Calculated properties

At the SCAN level, GaBNP [P3m1, No. 156] shows a unit cell volume (Z = 1) of 46.99 Å³.

According to DFT-PBEsol, Pb₂(VO)₃(SeO₃)₅ [Pnma, No. 62] has a unit cell volume of 1617 Å³, a number of formula units Z of 4 and a volume per atom of 14.44 Å³.

At the r²SCAN+rVV10 level, In₃Sn [C2/m, No. 12] shows a unit cell volume of 208.2 Å³ and a number of formula units Z of 2.

At the DFT-HSE06 level, Pd9InSn2 [P-3m1] shows a unit cell volume (12 atoms) of 191.9 Å³ and a volume per atom of 15.99 Å³.

At the PBE+U level, CdFeZnF₆ [Cc, No. 9] shows a unit cell volume (36 atoms) of 490.7 Å³ and a volume per atom of 13.63 Å³.

According to r²SCAN+D3(BJ), Ru₂AgAu₃O₁₀ [Pmm2, No. 25] has a unit cell volume of 232.6 Å³ and a number of atoms in the cell of 16.

According to PW91, ordered Sc₀.₅In₀.₅N [R3̄m, No. 166] has a unit cell volume (hexagonal axes) of 146.0 Å³ and a number of atoms in the cell of 12.

At the DFT-PBEsol level, Ca₃NiTiO₆ [R3̄c, No. 167] shows a unit cell volume (hexagonal axes, Z = 6) of 771.3 Å³.

At the PET-MAD-S 1.6 (machine-learned potential) level, Ga₂BiSb [Pmm2, No. 25] shows a unit cell volume of 488.2 Å³, a number of atoms in the cell of 16 and a volume per atom of 30.51 Å³.

At the DFT-PBEsol level, AgGaOS [R3m, No. 160] shows a unit cell volume (hexagonal axes, Z = 3) of 169.3 Å³ and a volume per atom of 14.11 Å³.

At the DFT-r2SCAN level, Pd₈AuTe₂ [Pnma, No. 62] shows a unit cell volume of 728.2 Å³ and a number of formula units Z of 4.

At the DFT-r2SCAN level, Na2YScSe2S2 [P2/m] shows a unit cell volume (8 atoms) of 183.1 Å³.

At the PET-OMat-S (machine-learned potential) level, SrSnP [P6̄m2, No. 187] shows a unit cell volume (Z = 1) of 86.00 Å³.

According to PET-OMat-S (machine-learned potential), AlTiC₂ [R3̄m, No. 166] has a unit cell volume (hexagonal axes) of 120.2 Å³, a number of atoms in the cell of 12 and a volume per atom of 10.01 Å³.

At the DFT (LDA) level, Mg₂Cl₃Br [P3m1, No. 156] shows a unit cell volume of 130.8 Å³ and a number of formula units Z of 1.

According to DFT-PBEsol, RuNiSi₄ [R3̄m, No. 166] has a unit cell volume (hexagonal axes, 18 atoms) of 250.3 Å³ and a volume per atom of 13.90 Å³.

According to PET-OMat-S (machine-learned potential), Fe₈In [I4/mmm, No. 139] has a unit cell volume (18 atoms) of 225.7 Å³ and a volume per atom of 12.54 Å³.

According to DFT-r2SCAN, V₉ON₈ [P6̄m2, No. 187] has a unit cell volume (18 atoms) of 153.2 Å³.

At the DFT-r2SCAN level, CaAl₂Si₂ [P3̄m1, No. 164] shows a unit cell volume (Z = 1) of 105.3 Å³ and a volume per atom of 21.07 Å³.

According to PET-OMat-S (machine-learned potential), Al₃InGa₂Te₄S₄ [Pm, No. 6] has a unit cell volume of 366.2 Å³ and a number of atoms in the cell of 14.

At the DFT-r2SCAN level, BaSbAs [P21/m] shows a unit cell volume of 198.0 Å³ and a number of atoms in the cell of 6.

At the DFT-r2SCAN level, Ti₅Sn₃ [P6₃/mcm, No. 193] shows a unit cell volume (Z = 2) of 304.3 Å³.

At the DFT-HSE06 level, Ta₂Al [P6₃/mmc, No. 194] shows a unit cell volume (Z = 2) of 101.9 Å³ and a volume per atom of 16.98 Å³.

According to DFT-PBEsol, MgZn₄O₅ [I4/m, No. 87] has a unit cell volume of 192.7 Å³ and a number of formula units Z of 2.